PBEsol gives SrPbMo2O8 in I-4 (+1.6% uniaxial strain along [001]) an energy difference ΔE with respect to the unstrained lattice of 0.679 meV/atom and an applied uniaxial stress (σ > 0 for tension) of 1.131 GPa.
r²SCAN gives monoclinic Cu4GeHg2S8Si in Pm (uniaxial strain ε = -0.5% along [100]) an energy difference ΔE with respect to the unstrained lattice of 0.190 meV/atom and an applied uniaxial stress (σ > 0 for tension) of -0.617 GPa.
r2SCAN+rVV10 predicts that monoclinic HfPd2Se6 in C2/m ((010) in-plane biaxial strain of +2%) has an energy difference ΔE with respect to the unstrained lattice of 3.881 meV/atom and a mean in-plane normal stress in the tension-positive convention of 1.298 GPa.
PET-MAD-S 1.6 (machine-learned potential) predicts that hexagonal close-packed Ru (uniaxial strain ε = +2% along [1-100]) has an energy difference ΔE with respect to the unstrained lattice of 6.423 meV/atom and an applied uniaxial stress (σ > 0 for tension) of 7.686 GPa.
rev-vdW-DF2 gives SnSSe in P63mc (+3% biaxial strain in the (0001) plane) an energy difference ΔE with respect to the unstrained lattice of 15.93 meV/atom and a mean in-plane normal stress in the tension-positive convention of 3.304 GPa.
rigid-ion Morse (force field) gives kyanite (Al2O5Si) in P-1 (-3.6% biaxial (100) strain at constant perpendicular cell length) an energy difference ΔE with respect to the unstrained lattice of 40.47 meV/atom and a mean in-plane normal stress in the tension-positive convention of -21.42 GPa.
PET-OMAD-S (machine-learned potential) predicts that 3R-AgAlO2 ((10-10) in-plane biaxial strain of +1.6%) has an energy difference ΔE with respect to the unstrained lattice of 6.960 meV/atom and a mean in-plane normal stress in the tension-positive convention of 6.099 GPa.
PBEsol gives B4 MgSe (uniaxial [11-20] strain of +1.5%, laterally clamped) an energy difference ΔE with respect to the unstrained lattice of 1.199 meV/atom and an applied uniaxial stress (σ > 0 for tension) of 1.010 GPa.
PBEsol predicts that cubic BaF2 ((110) in-plane biaxial strain of -0.8%) has an energy difference ΔE with respect to the unstrained lattice of 0.815 meV/atom and a mean in-plane normal stress in the tension-positive convention of -0.811 GPa.
CHGNet 0.3.0 (machine-learned potential) gives orthorhombic Hf4MgNi6Ti in Imm2 ((001) in-plane biaxial strain of +1%) an energy difference ΔE with respect to the unstrained lattice of 0.948 meV/atom and a mean in-plane normal stress in the tension-positive convention of 0.845 GPa.
PET-MAD-S 1.6 (machine-learned potential) gives tetragonal Al2BaCaIn2Te8 in P422 ((001) in-plane biaxial strain of -1%) an energy difference ΔE with respect to the unstrained lattice of 1.154 meV/atom and a mean in-plane normal stress in the tension-positive convention of -0.527 GPa.
PET-MAD-S 1.6 (machine-learned potential) gives WCo in Pmma (+1.5% biaxial strain in the (001) plane) an energy difference ΔE with respect to the unstrained lattice of 9.017 meV/atom and a mean in-plane normal stress in the tension-positive convention of 7.328 GPa.
PBEsol gives monoclinic BiO2 in C2/c (uniaxial strain ε = +1% along [001]) an energy difference ΔE with respect to the unstrained lattice of 0.430 meV/atom and an applied uniaxial stress (σ > 0 for tension) of 0.946 GPa.
r²SCAN predicts that tetragonal VZr8 in I4/mmm ((001) in-plane biaxial strain of +1.5%) (remark: doubtful) has an energy difference ΔE with respect to the unstrained lattice of 4.508 meV/atom.
SevenNet-0 (machine-learned potential) predicts that trigonal F6GaNb in P312 (+1.6% biaxial (0001) strain at constant perpendicular cell length) (remark: doubtful: it relaxed to a cell whose proportions differ from the given one's by over 8%) has an energy difference ΔE with respect to the unstrained lattice of 0.406 meV/atom and a mean in-plane normal stress in the tension-positive convention of 0.217 GPa.
LDA predicts that KBiO2 in C2/c (+1% biaxial strain in the (010) plane) (remark: doubtful: it relaxed to a cell whose proportions differ from the given one's by over 8%) has an energy difference ΔE with respect to the unstrained lattice of 1.359 meV/atom and a mean in-plane normal stress in the tension-positive convention of 1.259 GPa.
PET-OMat-S (machine-learned potential) gives WAs2 in C2/m (-1.2% biaxial strain in the (010) plane) an energy difference ΔE with respect to the unstrained lattice of 4.256 meV/atom and a mean in-plane normal stress in the tension-positive convention of -3.354 GPa.
mBEEF gives orthorhombic CsH2I in Pmmn ((001) in-plane biaxial strain of +0.8%) an energy difference ΔE with respect to the unstrained lattice of 0.101 meV/atom and a mean in-plane normal stress in the tension-positive convention of 0.102 GPa.
rMS-RPBEl predicts that hexagonal AlSb in P63/mmc ((0001) in-plane biaxial strain of +1%) (remark: doubtful) has an energy difference ΔE with respect to the unstrained lattice of 1.428 meV/atom.
MACE-MPA-0 (machine-learned potential) gives rhombohedral O6Sc2SnZn in R3 (uniaxial strain ε = +1% along [0001]) an energy difference ΔE with respect to the unstrained lattice of 0.624 meV/atom and an applied uniaxial stress (σ > 0 for tension) of 1.664 GPa.
SevenNet-0 (machine-learned potential) gives rhombohedral Hg4SSe2Te in R3m (+1.5% biaxial (10-10) strain at constant perpendicular cell length) an energy difference ΔE with respect to the unstrained lattice of 3.745 meV/atom and a mean in-plane normal stress in the tension-positive convention of 1.237 GPa.
rev-vdW-DF2 predicts that monoclinic HfS2Se2Zr in Cm (uniaxial [010] strain of +3%, laterally clamped) has an energy difference ΔE with respect to the unstrained lattice of 7.707 meV/atom and an applied uniaxial stress (σ > 0 for tension) of 3.496 GPa.
PBEsol predicts that orthorhombic AlAsInP in Pmm2 (uniaxial strain ε = -0.75% along [001]) has an energy difference ΔE with respect to the unstrained lattice of 0.248 meV/atom and an applied uniaxial stress (σ > 0 for tension) of -0.437 GPa.
GFN1-xTB (tight binding) predicts that orthorhombic Al4P3Sb in Amm2 (uniaxial strain ε = +2% along [100]) has an energy difference ΔE with respect to the unstrained lattice of 2.475 meV/atom and an applied uniaxial stress (σ > 0 for tension) of 1.736 GPa.